DFT results

| Formula | Space group | System | Functional | Remark | Result | experiment |
|---|---|---|---|---|---|---|
| HgNa2O2 | I4/mmm | - | r2SCAN | - | heat of formation -1.22 eV atom⁻¹ | - |
| MoSi4W | Cmmm | - | PBE | doubtful | N(E) within ~0.2 eV of E_F 0.085 states/eV per atom | - |
| AgCu3O2 | Cmce | -2% (001) biaxial strain | r2SCAN | - | largest O–ligand distance in the first coordination shell 1.824 angstrom; strain component in the direction normal to (001) 3.490 % | - |
| palladium | - | +2.4% strain applied along the [001] axis | r2SCAN | - | 300 K lattice-scattering resistivity in the basal plane 10.10 uOhm cm; ρ_c (phonon-limited, 300 K) 9.809 uOhm cm; λ_ep 0.416; electron mean free path (EMFP) at room temperature 7.334 nm | unstrained Pd (Fm-3m): resistivity = 10.54 μΩ cm (293 K), resistivity = 11 μΩ cm (293 K) |
| chalcopyrite magnesium germanium diarsenide | - | - | the learned potential PET-MAD, at its own relaxed structure and not DFT's | - | MLFF-relaxed volume 24.80 Å³ per atom; ML-potential formation energy at its own relaxed geometry -0.344 eV atom⁻¹; MLIP E_hull (MLIP-relaxed structure) 16 meV per atom | - |
| Cl2NbSSe | Cm | - | r²SCAN+rVV10 | - | volume per atom 22.5 Å³ per atom | - |
| monoclinic silver(I) telluride | - | - | PBE | - | crystal density 8.10 g/cc; energy above the lowest-energy combination of other phases -28 meV per atom; E_coh per atom 2.55 eV atom⁻¹; DOS at the Fermi level 0.041 per eV per atom | density = 8.4 g/cm³ (hessite), cohesive energy = 2.82 eV per atom (heats of formation) |
| ScHS | P-6m2 | - | r²SCAN+D4 | - | conduction-band density of states effective mass 1.68 m₀; minimum interband spacing to the next-higher band over near-edge electron states 0.00 eV; effective electron mass m_n* in the direction of lowest mass 0.65 m₀; electron effective mass in the heaviest direction 2.75 m₀; CB to CB+1 separation ΔE at the CBM k-point 0.00 eV; hole density-of-states effective mass 0.22 m₀ | - |
| K2O5Sr2Th | C2/m | - | HSE06 | - | calculated band gap 5.15 eV | - |
| As2PoTe2 | C2/m | - | r²SCAN+rVV10 | - | volume per atom 29.7 Å³ per atom | - |
| rock-salt MgS | Fm-3m | +2% biaxial strain in the (001) plane | MS2 | - | reciprocal of the direction-averaged inverse hole effective mass 0.528 m₀; strain-induced change in total energy 6.613 meV per atom; average in-plane normal stress (+ tensile, − compressive) 3.079 GPa | - |
| wurtzite-stannite CZGS | Pmn2_1 | - | r2SCAN | - | crystal density 4.41 g/cc; energy above the lowest-energy combination of other phases 0 meV per atom; E_coh per atom 3.68 eV atom⁻¹ | density = 4.35 g/cm³ (orthorhombic wurtz-stannite, calculated from X-ray cell) |